[r2SCAN+rVV10] CaSnSe₂F [P4/nmm, #129]: interband ε2 at 3 eV = 6.6, interband ε2 at 5 eV = 7.3
[DFT (r2SCAN)] NbIrZn [P6̄2m, #189]: interband ε2 at 3 eV = 19, interband ε2 at 5 eV = 12
[r2SCAN+rVV10] Y₆PtAs₂Te₃ [C2/m, #12]: interband ε2 at 0.5 eV = 38, interband ε2 at 0.75 eV = 20, interband ε2 at 1 eV = 12, interband ε2 at 1.25 eV = 7.7, interband ε2 at 1.5 eV = 4.8, interband ε2 at 2 eV = 4.4
[DFT (r2SCAN)] Ir₂ZnSi [Cmcm, #63]: interband ε2 at 3 eV = 11, interband ε2 at 5 eV = 9.3
[DFT (r2SCAN)] Y₃Ag [Pnma, #62]: interband ε2 at 3 eV = 7.2, interband ε2 at 5 eV = 3.6
[DFT (r2SCAN)] Ca2Pd4AuSb3 [P-4m2]: interband ε2 at 0.5 eV = 54, interband ε2 at 0.75 eV = 31, interband ε2 at 1 eV = 25, interband ε2 at 1.25 eV = 18, interband ε2 at 1.5 eV = 18, interband ε2 at 2 eV = 9.2
[DFT (r2SCAN)] TbPdSb [P63/mmc]: interband ε2 at 3 eV = 10, interband ε2 at 5 eV = 8.9
[DFT (r2SCAN)] Sc₃MgRh₂ [P4/mmm, #123]: interband ε2 at 0.5 eV = 84, interband ε2 at 0.75 eV = 44, interband ε2 at 1 eV = 25, interband ε2 at 1.25 eV = 19, interband ε2 at 1.5 eV = 17, interband ε2 at 2 eV = 12
[DFT (r2SCAN)] RhZn₂In [I4̄m2, #119]: interband ε2 at 0.5 eV = 7.6, interband ε2 at 0.75 eV = 9.3, interband ε2 at 1 eV = 14, interband ε2 at 1.25 eV = 22, interband ε2 at 1.5 eV = 17, interband ε2 at 2 eV = 17
[DFT (r2SCAN)] Sc₆GaAs₂Se₃ [C2/m, #12]: interband ε2 at 3 eV = 8.5, interband ε2 at 5 eV = 8.6
[DFT (r2SCAN)] Nb₄CuSi [P4/mcc, #124]: interband ε2 at 3 eV = 18, interband ε2 at 5 eV = 9.4
[DFT (r2SCAN)] Mg₂RhCu₃ [R3̄m, #166]: interband ε2 at 3 eV = 7.4, interband ε2 at 5 eV = 5.4
[DFT (r2SCAN)] MgGaAl₁₄ [Amm2, #38]: interband ε2 at 3 eV = 4.2, interband ε2 at 5 eV = 1.0
[DFT (r2SCAN)] K3Au5In [Imma]: interband ε2 at 3 eV = 7.1, interband ε2 at 5 eV = 3.3
[DFT (r2SCAN)] Y₅RhPd₂ [Pbam, #55]: interband ε2 at 0.5 eV = 76, interband ε2 at 0.75 eV = 49, interband ε2 at 1 eV = 32, interband ε2 at 1.25 eV = 26, interband ε2 at 1.5 eV = 22, interband ε2 at 2 eV = 14
[DFT (r2SCAN)] double hexagonal close-packed iron monohydride: interband ε2 at 3 eV = 13, interband ε2 at 5 eV = 4.2
[DFT (r2SCAN)] ZrNi4Ga3 [R-3m]: interband ε2 at 3 eV = 9.1, interband ε2 at 5 eV = 8.6
[DFT (r2SCAN)] Hf6InSb2 [P-62m]: interband ε2 at 3 eV = 11, interband ε2 at 5 eV = 9.2
[DFT (r2SCAN)] Y3PtAl3Ge2 [P-62m]: interband ε2 at 0.5 eV = 33, interband ε2 at 0.75 eV = 8.8, interband ε2 at 1 eV = 11, interband ε2 at 1.25 eV = 16, interband ε2 at 1.5 eV = 20, interband ε2 at 2 eV = 21
[DFT (r2SCAN)] RuAgSn₄ [I4/mcm, #140]: interband ε2 at 3 eV = 24, interband ε2 at 5 eV = 9.5
[DFT (r2SCAN)] C14 Laves phase ThMn₂ [P6₃/mmc, #194]: interband ε2 at 0.5 eV = 90, interband ε2 at 0.75 eV = 72, interband ε2 at 1 eV = 54, interband ε2 at 1.25 eV = 46, interband ε2 at 1.5 eV = 39, interband ε2 at 2 eV = 26
[DFT (r2SCAN)] CaY₂Zn₉ [R3̄m, #166]: interband ε2 at 0.5 eV = 99, interband ε2 at 0.75 eV = 55, interband ε2 at 1 eV = 35, interband ε2 at 1.25 eV = 24, interband ε2 at 1.5 eV = 17, interband ε2 at 2 eV = 9.4
[r2SCAN+rVV10] Ba₃Au₂Zn₂Sb₄ [P3̄m1, #164]: interband ε2 at 3 eV = 12, interband ε2 at 5 eV = 8.2
[r2SCAN+rVV10] BiSn4Se5 [I4]: interband ε2 at 3 eV = 18, interband ε2 at 5 eV = 4.2
[DFT (r2SCAN)] Sr₂Cu₃Si [Pmm2, #25]: interband ε2 at 3 eV = 6.0, interband ε2 at 5 eV = 4.3
[DFT (r2SCAN)] CaNiRuB₂ [I4̄m2, #119]: interband ε2 at 0.5 eV = 18, interband ε2 at 0.75 eV = 32, interband ε2 at 1 eV = 43, interband ε2 at 1.25 eV = 26, interband ε2 at 1.5 eV = 24, interband ε2 at 2 eV = 14
[DFT (r2SCAN)] MgAu₂In₂ [Pmmn, #59]: interband ε2 at 3 eV = 14, interband ε2 at 5 eV = 3.0